Compound; Symmetry; System; Theory; Anisotropic Eliashberg Tc with the r2SCAN functional (incl. SOC correction, if any) [K]
LiSc2O3; Immm, no. 71; spin-orbit: if heavy; anisotropic Eliashberg theory in r2SCAN; 1.9